Task: estimate the PBEsol+D3 result for Rb2SiF6 (rubidium fluosilicate) (Fm-3m, #225).
Answer: conventional cell volume (36 atoms) 558.2 Å³ and volume per atom 15.50 Å³